hybrid DFT (HSE06) predicts that dicalcium stannide (Ca₂Sn) (space group P6₃/mmc, no. 194) has a theoretical E_gap of 0.00 eV. Experimentally, Ca2Sn (PbCl2 type, Pnma) has a band gap of 0.9 eV.
hybrid DFT (HSE06) gives ordered Ge₀.₂₅Si₀.₇₅O₂ (space group Immm, no. 71) a theoretical E_gap of 6.05 eV.